Simulation summary

PdHfS₃ (No. 12) / r2SCAN meta-GGA / unit-cell volume (Z = 4): 427.0 Å³ / volume per atom: 21.35 Å³
Th₂Al (No. 140) / r²SCAN+D3(BJ)-ATM / cell volume V: 334.0 Å³ / number of atoms in the cell: 12
CsZnBr₃ (No. 12) / HSE06 hybrid DFT / unit-cell volume: 771.8 Å³ / number of formula units Z: 4
CaMgIn (No. 189) / r2SCAN meta-GGA / unit cell volume (Z = 3): 246.7 Å³
CoSi (No. 123) / PET-OMat-S (machine-learned potential) / volume of the unit cell: 21.54 Å³ / number of formula units Z: 1
Cs₃SnTe₃ (No. 15) / r²SCAN+rVV10 / unit cell volume: 2559 Å³ / number of atoms in the cell: 56
Sn₂Hf₃Ge₅ (No. 160) / PET-OMAD-S (machine-learned potential) / cell volume V (hexagonal axes): 834.3 Å³ / number of atoms in the cell: 30
Cs₂PdTe₂ (No. 71) / r2SCAN meta-GGA / unit cell volume (Z = 2): 391.2 Å³
MoWS₂Se₂ (No. 156) / PBE+D3(BJ) / cell volume (6 atoms): 111.3 Å³ / volume per atom: 18.54 Å³
Li₃AsF₆ (No. 42) / r2SCAN meta-GGA / conventional cell volume: 907.2 Å³ / number of atoms in the cell: 80
LiSiB₆ (No. 64) / r²SCAN+rVV10 / unit-cell volume: 561.9 Å³ / number of formula units Z: 8
Sc₂SeTe₂ (No. 166) / rev-vdW-DF2 / unit cell volume (hexagonal axes): 404.4 Å³ / number of atoms in the cell: 15
KTi2CP (P4mm) / DFT (PBEsol) / conventional cell volume (5 atoms): 107.5 Å³
PO₂Br (No. 9) / r²SCAN+rVV10 / unit cell volume: 327.7 Å³ / number of atoms in the cell: 16
PtFe (I41/amd) / DFT (PBEsol) / unit cell volume (Z = 4): 107.6 Å³
ScPd₂CuGa₂ (No. 164) / r²SCAN+D3(BJ) / cell volume: 91.18 Å³ / number of formula units Z: 1
ZnIn₂GeO₆ (No. 164) / BEEF-vdW / cell volume V (Z = 1): 137.1 Å³
TaVSn₂Se₈ (No. 2) / HSE06+D3(BJ) / cell volume V (Z = 1): 275.0 Å³
Y₂AlSi₂ (No. 71) / r2SCAN meta-GGA / unit-cell volume: 203.6 Å³ / number of atoms in the cell: 10
CsCaCl3 (P63/mmc) / r2SCAN meta-GGA / unit cell volume (Z = 2): 330.3 Å³
α-GeTe (No. 160) / optB86b-vdW / conventional cell volume (hexagonal axes, 6 atoms): 164.2 Å³
LaNaSeSO₈ (No. 156) / r2SCAN meta-GGA / volume of the conventional unit cell: 181.1 Å³ / number of formula units Z: 1
LaNbAl₄ (No. 216) / r2SCAN meta-GGA / volume of the unit cell (24 atoms): 459.7 Å³
TaMo3S8 (Pmm2) / PBE+D3(BJ) / cell volume V: 211.0 Å³ / number of formula units Z: 1